Calculated properties

When hexagonal BaSr2Y6O12 [P-6, no. 174] (T/K = 300) is calculated with r2SCAN, the cubic forces at classical thermal displacements percent of harmonic is 16, the four phonon percent of heat carrying phonons scattering is 8 and the tunnelling percent of conductivity is 19.
We ran r2SCAN on tetragonal Zr3Pd4Bi2Sb2 [I-42m, no. 121] and found that its electronic permittivity is 18.8, its ionic permittivity is 3.03, its refractive index is 4.34, its birefringence is 0.137, its reflectance below the gap is 0.391 and its electronic polarisability is 52.9 Å³ per formula unit.
We ran TASK on cubic TaCoGe [F-43m, no. 216] and found that its calculated band gap is 1.54 eV.
When tetragonal CoCuAl [I4mm, no. 107] is calculated with PBEsol (remark: without LO-TO splitting), the highest zone-center phonon frequency is 329 cm-1.
When cubic VGe [P213, no. 198] is calculated with r2SCAN, the bulk modulus is 168 GPa.
We ran LDA on Cd substituting for Fe in FeSi2 [P4/mmm] (1 in 8) and found that its density of states within about 0.4 eV of the Fermi level is 0.514 states/eV per atom, its net spin moment of the cell is 0.000 μB, its largest spin moment on one atom is 0.000 μB and its spin polarisation near the Fermi level is 10.51 %.
We ran r2SCAN+rVV10 on tetragonal W2Ga5 [P4/mbm, no. 127] and found that its formation energy is 0.04 eV/atom.
When tetragonal AgAl2P5 [I-42m, no. 121] is calculated with HSE06+D3, the calculated least direct gap is 1.86 eV, the calculated band gap with spin-orbit coupling is 1.53 eV, the density is 3.44 g/cm³ and the energy above competing phases is 77 meV/atom.